First-principles data

At the r²SCAN and r²SCAN+rVV10 level, Ga4SnSb2Se (I-42m) shows an electronic permittivity of 15.4, an ionic permittivity of 2.62, a refractive index of 3.93, a birefringence of 0.112, a reflectance below the gap of 0.353 and an electronic polarisability of 43.4 Å³ per formula unit.
Measurements on HgS (P3121) find a band gap of 2.1 eV (red form). Measurements on HgS (hexagonal, P3121) find a band gap of 2.0 eV (300 K). According to HSE06 hybrid DFT, HgS (Pmn2_1) has a theoretical least direct gap of 1.47 eV, a theoretical band gap with spin-orbit coupling of 1.29 eV and a theoretical least direct gap with spin-orbit coupling of 1.48 eV.
According to HSE06 + SOC, electrons in LiLaGe2 (Pnma) has a Seebeck coefficient at 900 K (doping 1e+18 per cm³) of 0 μV/K, a Seebeck coefficient at 900 K (doping 1e+19 per cm³) of 0 μV/K, a Seebeck coefficient at 900 K (doping 1e+20 per cm³) of 0 μV/K and a Seebeck coefficient at 900 K (doping 1e+21 per cm³) of -14 μV/K.
At the r²SCAN+U level, LaV(PO4)2 (C2) (at a temperature of 300 K) shows a frequency below which heat is carried (50%) of 67 cm-1 and a frequency below which heat is carried (90%) of 341 cm-1.